Simulation summary

Task: estimate the DFT (r2SCAN) result for orthorhombic Co<sub>2</sub>ZnGe<sub>2</sub> (space group Pmmn).
Answer: minimum Co–Ge interatomic distance 2.34 Å and minimum Co–Zn interatomic distance 2.44 Å

Task: estimate the r2SCAN+rVV10 result for monoclinic NaTlNpTe<sub>3</sub> (space group P2<sub>1</sub>/m).
Answer: density of states effective mass for electrons 9.9 m₀, electron effective density of states (Nc) at room temperature 7.8e+20 per cm³, energy distance to the next-lowest conduction band with the same spin orientation 0.00 eV, valence-band hole effective mass 1.2 m₀, density-of-states mass m<sub>d</sub>* for holes 2.0 m₀ and effective valence band density of states (300 K) 7.3e+19 per cm³

Task: estimate the DFT (r2SCAN) result for the tetragonal Nb<sub>5</sub>Ge<sub>3</sub>(100) surface (Nb termination above Ge).
Answer: γ<sub>surf</sub> 2.33 J m⁻²

Q: What does DFT (r2SCAN) give for trigonal HfWSi<sub>2</sub>C<sub>4</sub> (space group P3m1) (P3m1 ordering, 40% unlike pairs)?
A: The volume is 12.4 Å3/atom.